La2O2(O2) (C2/m)
functional: G0W0 from r²SCAN (with r²SCAN's spin-orbit coupling added)
lowest direct bandgap relative to the fundamental bandgap (one-shot GW with spin-orbit interaction): 0.14 eV